Computed values

Crystal	Symmetry	Theory	E_form [eV/atom]
monoclinic BiSb3S4TeSe	Cm, No. 8	HSE06+D3(BJ)	-0.33